With r²SCAN+rVV10, we obtain for tetragonal MgCdIn2Cl6 (P4mm, no. 99) a unit cell volume (10 atoms) of 259.0 Å³ and a volume per atom of 25.90 Å³.
Calculations on tetragonal AuZn2Bi (P4/mmm, no. 123) with r²SCAN+rVV10 yield a unit cell volume of 1504 Å³ and a number of atoms in the cell of 76.
Calculations on monoclinic CuAg2In2 (C2/c, no. 15) with r2SCAN meta-GGA yield a unit cell volume (Z = 4) of 373.8 Å³.
Calculations on monoclinic Sr11P6O2 (C2, no. 5) with r2SCAN meta-GGA yield a unit cell volume (Z = 2) of 1071 Å³.